crystal	symmetry	method	bulk modulus K [GPa]
rhombohedral Cu2NiSc4Zn	R-3m	r²SCAN	96